Computed values

* MnGa4 (Im-3m), (411) surface: r²SCAN surface formation energy 1.2 J/m²